GaNb2Ta (P4/mmm, tetragonal) was studied in HSE06, where its volume of the unit cell equals 68.35 Å³ and its number of formula units Z equals 1.
Within PBEsol, BaZrS2F2 (P4mm) is found to have a volume of the unit cell of 103.8 Å³ and a number of atoms in the cell of 6.
Cd4SnTe5 (Imm2) was studied in HSE06, where its volume of the unit cell equals 747.4 Å³, its number of atoms in the cell equals 20 and its volume per atom equals 37.37 Å³.
Ti3NbN4 (I4/mmm) was studied in PBE, where its volume of the unit cell equals 158.6 Å³ and its number of atoms in the cell equals 16.
Sc2Se2Te (Immm, orthorhombic) was studied in r²SCAN, where its volume of the unit cell (Z = 2) equals 270.5 Å³ and its volume per atom equals 27.05 Å³.
Cu4STe5Zr2 (Cm, monoclinic) was studied in r²SCAN, where its volume of the unit cell equals 588.1 Å³, its number of atoms in the cell equals 24 and its volume per atom equals 24.51 Å³.
Within r²SCAN, NiRu15Si16 (Fm-3m, cubic) is found to have a volume of the unit cell (128 atoms) of 1577 Å³.
Within MACE-MPA-0 (machine-learned potential), Cu2Mg3Pt (P4/mmm, tetragonal) is found to have a volume of the unit cell (6 atoms) of 94.12 Å³.
Within PBEsol, ordered Pb2Si0.5Ge2.5 (Cm, monoclinic) is found to have a volume of the unit cell (20 atoms) of 577.4 Å³.
AgBiLi2 (Fm-3m, cubic) was studied in PBE, where its volume of the unit cell (16 atoms) equals 303.9 Å³.
L12 CoNi3 was studied in HSE06 (remark: doubtful: the cells may be in different spin or electronic states, so their differences needn't come from the stated change), where its volume of the unit cell (Z = 1) equals 44.32 Å³.
Ru2W (I4_1/amd, tetragonal) was studied in r²SCAN, where its volume of the unit cell (24 atoms) equals 343.9 Å³.
ordered GeS0.25Se0.75 (Cc, monoclinic) was studied in rev-vdW-DF2, where its volume of the unit cell equals 729.0 Å³ and its number of atoms in the cell equals 32.
CaIrMg2 (Cmcm, orthorhombic) was studied in SevenNet-l3i5 (machine-learned potential), where its volume of the unit cell equals 362.1 Å³, its number of formula units Z equals 4 and its volume per atom equals 22.63 Å³.
Within PBEsol+D3(BJ)-ATM, In2NP (P-4m2, tetragonal) is found to have a volume of the unit cell of 78.32 Å³, a number of formula units Z of 1 and a volume per atom of 19.58 Å³.
Within PBEsol, C5PbSi4 (P3m1, trigonal) is found to have a volume of the unit cell (10 atoms) of 117.3 Å³.
Within rev-vdW-DF2, CrPtS4 (P2/m, monoclinic) is found to have a volume of the unit cell of 104.8 Å³ and a number of formula units Z of 1.
Cu2Zn (Cmcm, orthorhombic) was studied in r²SCAN, where its volume of the unit cell equals 144.8 Å³ and its number of atoms in the cell equals 12.
Co4MnTi (F-43m, cubic) was studied in PBEsol, where its volume of the unit cell equals 278.8 Å³ and its number of formula units Z equals 4.
SV (P6_3/mmc, hexagonal) was studied in r2SCAN+rVV10, where its volume of the unit cell equals 61.84 Å³, its number of formula units Z equals 2 and its volume per atom equals 15.46 Å³.
AuCuV6 (Pm-3, cubic) was studied in HSE06 (remark: doubtful), where its volume of the unit cell (Z = 1) equals 108.2 Å³ and its volume per atom equals 13.52 Å³.
Cl2Cu3O2 (P-1, triclinic) was studied in r2SCAN+rVV10, where its volume of the unit cell (Z = 1) equals 103.0 Å³ and its volume per atom equals 14.72 Å³.
Ba2NbO6Y (Fm-3m, cubic) was studied in SevenNet-0+D3(BJ) (machine-learned potential), where its volume of the unit cell equals 617.5 Å³ and its number of formula units Z equals 4.
GaIn2 (C2/m, monoclinic) was studied in SG4, where its volume of the unit cell equals 273.6 Å³ and its number of atoms in the cell equals 12.
Within PBE, CdS3Se3Zn5 (P3m1, trigonal) is found to have a volume of the unit cell (Z = 1) of 273.0 Å³.
Within r2SCAN+rVV10, BCsPb2Se4 (R3, rhombohedral) is found to have a volume of the unit cell (hexagonal axes, 72 atoms) of 2298 Å³.
AgPdY2 (Amm2, orthorhombic) was studied in PBEsol, where its volume of the unit cell (8 atoms) equals 180.9 Å³.
Within r2SCAN+rVV10, Cs2HfLi6Te6 (R-3, rhombohedral) is found to have a volume of the unit cell (hexagonal axes) of 1523 Å³, a number of atoms in the cell of 45 and a volume per atom of 33.84 Å³.
Ge3Si5 (Pmm2, orthorhombic) was studied in SevenNet-0 (machine-learned potential), where its volume of the unit cell equals 172.1 Å³ and its number of formula units Z equals 1.
Within PBEsol, CoLiSiZr (P4_2/mmc, tetragonal) is found to have a volume of the unit cell (8 atoms) of 105.9 Å³.
Within PBEsol, Pt5SbSc (P4/mmm, tetragonal) is found to have a volume of the unit cell (Z = 1) of 119.0 Å³.
Mn3Al (Fm-3m) was studied in r²SCAN (remark: not the ground state; doubtful), where its volume of the unit cell (16 atoms) equals 210.5 Å³ and its volume per atom equals 13.15 Å³.